Compound  Space group  Theory  αV/3 at 300 K (r2SCAN) [×10⁻⁶ K⁻¹]  r2SCAN average linear TEC in the range 300–1000 K [×10⁻⁶ K⁻¹]  Average Grüneisen parameter at 300 K (r2SCAN)  Constant-volume thermal pressure coefficient at 300 K from the r2SCAN functional [MPa/K]
Ca3SiO5  P63mc  r2SCAN, quasi-harmonic to first order  10.0  11.5  1.32  2.98
MgPd2  Pnma  r2SCAN, quasi-harmonic to first order  13.7  14.4  2.00  5.10
Cu3Ag  P4/nmm  r2SCAN, quasi-harmonic to first order  17.24  17.9  2.29  7.00
Fe3RuS8  P2/m  r2SCAN+rVV10, quasi-harmonic to first order  7.4  8.5  1.45  3.53